Simulation summary

| Crystal | Space group | Case | Theory | Remark | Result |
|---|---|---|---|---|---|
| BiTi3Hf | C2/m, no. 12 | - | r2SCAN | - | V/N 20 Å³ per atom |
| AgZrSc | Cmcm, no. 63 | - | r2SCAN | - | elastic constant C11 113 GPa; elastic constant C12 81.9 GPa; elastic constant C13 50.6 GPa; elastic constant C22 135 GPa; elastic constant C23 67.4 GPa; elastic constant C33 138 GPa |
| UEuO3 | Pnma, no. 62 | - | r²SCAN+U | - | electric field gradient (EFG) V_zz at europium nuclei -14.3 ×10²¹ V/m²; quadrupole asymmetry parameter for europium 0.55; absolute value of the nuclear quadrupole coupling constant of europium 313 MHz; maximum europium nuclear quadrupole resonance (NQR) frequency 89.2 MHz |
| ScCsS2 | P63/mmc, no. 194 | -3% uniaxial strain parallel to [1-100] | HISS | - | lowest zone-center optical phonon frequency (negative if imaginary) 49.02 cm^-1 |
| AlRhYb | Pnma, no. 62 | - | r2SCAN | - | avg. Bader vol. (Yb) 15.8 Å^3; avg. Bader vol. (Rh) 29.8 Å^3; avg. Bader vol. (Al) 10.4 Å^3 |
| PaKCs2Se4 | P2/m, no. 10 | - | r²SCAN+rVV10 shifted to the HSE06 gap | - | static refractive index n(0) 2.18; high-frequency dielectric constant ε_∞ 4.77; real refractive index (589 nm) 2.36; long-wavelength birefringence 0.208; birefringence Δn at 589 nm 0.284; direct absorption edge (α = 1 μm⁻¹) 2.55 eV |
| GaZr | I41/amd, no. 141 | - | r2SCAN | without LO-TO splitting | top zone-centre optical mode 254 cm^-1 |
| LaSi2P6 | Cmc21, no. 36 | (130) face, terminated by P (out of LaSiP2), with P, 3 P, LaSiP (out of LaSiP2) and LaSiP beneath | r2SCAN | - | E_surf 0.9 J/m2 |